Simulation summary

GGA-PBEsol predicts that Ca6Al2C [C2/m] has a unit cell volume (Z = 2) of 505.7 Å³ and a volume per atom of 28.09 Å³.
r²SCAN predicts that Hf4PdCu [Cmmm] has a volume of the conventional unit cell of 226.6 Å³, a number of atoms in the cell of 12 and a volume per atom of 18.88 Å³.